First-principles data

compound  symmetry  system  method  remark  result
trigonal Al2InNP2  P3m1  at p = 4 GPa  rSCAN  -  volume 17.9 Å³ per atom
orthorhombic LaCaSb4  Cmmm  -  r²SCAN+rVV10  -  formation energy -0.78 eV per atom
YRu4Si2  P42/mnm  -  DFT-r2SCAN  -  permittivity at 633 nm (ε1) 3.1; permittivity at 633 nm (ε2) 34
tungsten disulfide monolayer contacted by graphite  -  -  r²SCAN+rVV10  -  unrelaxed work of separation 0.342 J/m²; spacing 3.39 Å; work function of the contact 4.32 eV; change of vacuum level on adding the sheet 0.230 eV
hexagonal aluminum monoselenide  P63mc  isolated sheet, 2 monolayers  DFT (LDA)  -  cleavage energy 0.13 J/m²
Sc3P2Se  Immm  -  DFT-PBEsol  -  density of states within about 0.2 eV of the Fermi level 0.286 states/eV per atom; shear modulus (Hill average) 68.16 GPa; Young's modulus (Hill average) 166.7 GPa; Poisson's ratio (Hill average) 0.223; longitudinal speed of sound in a polycrystal 6.821 km/s; transverse speed of sound in a polycrystal 4.074 km/s
MnCoGa  I4mm  (110) surface, 10.4 Å film  DFT-PBEsol  -  mean distance to the nearest neighbour 2.414 Å; distance between the film's outermost nuclei 8.870 Å; shortest distance between two atoms 2.317 Å
HfSiO4  -  neutral O vacancy, zircon-type, charge 0  RPA+ on r²SCAN's orbitals  this method missed its lab check  formation energy (against half a free O2 molecule) 6.19 eV
rhombohedral CaSnB2O6  R-3  calculated at 600 K  DFT-r2SCAN  -  frequency below which heat is carried in 100 nm grains (50%) 97 cm-1; frequency below which heat is carried in 100 nm grains (90%) 228 cm-1
cubic In2La6O  Fm-3m  neutral La antisite on the In site (La_{In}), 36 atoms per supercell, pure elements as reference  DFT (LDA)  doubtful: it includes the strain energy of another functional's geometry  formation energy 1.85 eV
calcium fluoride (110)/bismuth oxybromide (001), fit 2  -  -  r²SCAN+rVV10  -  work of separation 0.228 J/m²; shortest distance across 3.18 Å; interface dipole -0.252 eV
monoclinic bismuth monosulfide  Cm  -  r²SCAN+rVV10  -  elastic constant (C44) 38.0 GPa; elastic constant (C55) 13.7 GPa; elastic constant (C66) 14.7 GPa; elastic constant (C15) -0.6 GPa; elastic constant (C25) 5.6 GPa; elastic constant (C35) 1.1 GPa